DFT results

When V9Fe4B2 (Cmmm) is calculated with r2SCAN (remark: the magnetic order is undecided), the net magnetic moment is 5.43 μB per formula unit.
When HgSi6O12 (R-3) is calculated with r2SCAN, the net moment per formula unit is 0.00 μB.
When In4Sb3P (P-43m) is calculated with r2SCAN+rVV10, the total spin moment per formula unit is 0.00 μB.
We ran PBE on ZrTaB4 (P6/mmm) and found that its total spin moment per formula unit is 0.00 μB.
When Cs2MnNiI6 (P-3m1) is calculated with PBEsol (remark: another spin order may be lower), the magnetic moment per formula unit is 3.0 μB.
When NbOs (Pm-3m) is calculated with r2SCAN, the total magnetic moment is 0.00 μB per formula unit.
When SrPtSe2 (R-3) is calculated with r2SCAN, the total spin moment is 0.00 μB per formula unit.
We ran r2SCAN+U on 2H-BaMnO3 (P63/mmc) and found that its magnetic moment per formula unit is 0.00 μB.
When LiGaCr4Se8 (F-43m) is calculated with r2SCAN, the net magnetic moment is 12.00 μB/formula unit.
We ran r2SCAN on SrAu5Zn (I-4m2) and found that its magnetic moment is 0.00 μB/formula unit.
We ran r2SCAN on ZrNbSb (I4/mmm) and found that its net magnetic moment is 0.00 μB/formula unit.
When Cu3MgGeTc3O12 (R3) is calculated with r2SCAN+U, the net moment per formula unit is 0.00 μB.
We ran HSE06 on CdB6O10 (C2) and found that its magnetic moment is 0.00 μB per formula unit.
We ran r2SCAN on cubic sodium tungsten bronze (NaWO3) and found that its net moment per formula unit is 0.00 μB.
We ran r2SCAN on La2Pt4In3 (C2/m) and found that its total spin moment is 0.00 μB per formula unit.
We ran PBE on TaVSi (Pnma) and found that its net magnetic moment is 0.00 μB per formula unit.